DFT results

Compound	Symmetry	System	lab value	Method	Result
ScSb2Se2S2Br	C2/m	+1% uniaxial strain along [010]	-	SevenNet-0+D3(BJ) (machine-learned potential)	average volume per atom 23.7 Å^3/atom
intermetallic Cu₇Ag	Fm3̄m	for T = 300 K	-	r2SCAN meta-GGA	cutoff frequency for 50% of the phonon heat transport 88 1/cm; cutoff frequency for 90% of the phonon heat transport 160 1/cm
coesite (silica)	-	Li replacing Si (site 1 of 2), on 1 of 8 sublattice sites	-	optPBE-vdW	energy of substitution 9.34 eV
Pd₄Sr₂Sb₃P	P4̄m2	121Sb Mössbauer parameters	-	r2SCAN meta-GGA	mean isomer shift δ with respect to InSb 0.77 mm/s
intermetallic MnPd₆In	Cmcm	-	-	MACE-MPA-0 (machine-learned potential)	G_H 47.68 GPa; Young's modulus E in the Hill approximation 128.1 GPa; max. Γ phonon freq. (computed cell) 200.5 1/cm; relative energy E_rel (reference: I4mm ordering) 3.955 meV atom⁻¹; ν_H 0.343; polycrystalline longitudinal sound velocity 4.365 km/s
Cs2Zn3S4	Ibam	electrons	-	r2SCAN + SOC	S at carrier concentration 1e+18 cm⁻³ and T = 900 K -598 μV/K; S at carrier concentration 1e+19 cm⁻³ and T = 900 K -402 μV/K; S at carrier concentration 1e+20 cm⁻³ and T = 900 K -218 μV/K; S at carrier concentration 1e+21 cm⁻³ and T = 900 K -85 μV/K
intermetallic BeOsPb	I4mm	-	-	PET-OMat-S (machine-learned potential)	formation energy per atom 0.37 eV per atom
magnesium manganese selenide (Mg₆MnSe₈)	Fm3̄m	for T = 600 K	-	r2SCAN meta-GGA	median free path ℓ of the phonons that carry heat 11 nm; median phonon group velocity (heat-carrying modes) 2.4 km/s; κ-weighted median phonon relaxation time 4.2 ps
Sr2AgAl3	Cm	-	-	r2SCAN meta-GGA	ε_2^inter(3 eV) 11; ε_2^inter(5 eV) 4.0
hexagonal Laves phase Al₂Hf	-	(101̄1) face, Hf-terminated, with HfAl beneath	-	r2SCAN meta-GGA	work function φ 3.54 eV
calcium orthogermanate	P2₁/c	for T = 300 K	Ca2GeO4 (cunyite, Pnma): thermal conductivity = 0.03 W/(cm K) (298 K, Cr4+-doped laser crystal)	r2SCAN meta-GGA	phonon thermal conductivity along the a axis 2.0 W/mK; lattice thermal conductivity along the b axis 2.5 W/mK; lattice thermal conductivity along the c axis 2.1 W/mK
SrNbNO2	P4mm	+4.5% shear strain between [100] and [001]	-	r2SCAN meta-GGA	static k value 22.6